First-principles data

- CaAgAuAl2 [Imm2]: r2SCAN cell volume V 205.1 Å³, number of atoms in the cell 10, volume per atom 20.51 Å³
- Bi2 O7 Pt2 [#227]: r2SCAN+rVV10 cell volume V 1123 Å³, number of formula units Z 8, volume per atom 12.76 Å³
- B1 Cu1 La1 N1 [#129]: PET-OMAD-S (machine-learned potential) cell volume V (Z = 2) 106.9 Å³
- Chevrel phase InMo6Se8 [#148]: r2SCAN cell volume V (hexagonal axes) 977.4 Å³, number of atoms in the cell 45